Within PET-OMAD-S (machine-learned potential), silver subfluoride (Ag2F) (P-3m1) is found to have an entropy at 298.15 K of 116.91 J/(mol K).
D022 titanium trialuminide (TiAl3) (I4/mmm) (under 3 GPa) was studied in DFT-PBEsol, where its entropy at 298.15 K equals 86.12 J/(mol K). Measurements on TiAl3 (γ, I4/mmm) at ambient pressure find a standard entropy of 94.6 J/(mol K) (298 K).
zinc germanium nitride (ZnGeN2) (R-3m) was studied in DFT (LDA), where its entropy at 298.15 K equals 78.36 J/(mol K).
lithium niobite (LiNbO2) was studied in DFT-PBEsol, where its entropy at 298.15 K equals 57.92 J/(mol K).
B1 Ga1 In1 P3 (P3m1) was studied in DFT-PBEsol, where its entropy at 298.15 K equals 147.54 J/(mol K).
WC-type tantalum carbide (TaC) was studied in PET-OMAD-S (machine-learned potential), where its entropy at 298.15 K equals 43.52 J/(mol K). Measurements on TaC (Fm-3m) find a standard entropy of 10.1 cal/(mol K) (S(298.15 K) - S(0 K)).
Ag2 Lu1 (I4/mmm) was studied in PET-OMAD-S (machine-learned potential), where its entropy at 298.15 K equals 134.70 J/(mol K).
N2 Sr1 Zn2 (P-3m1) was studied in PET-OMAD-S (machine-learned potential), where its entropy at 298.15 K equals 124.55 J/(mol K).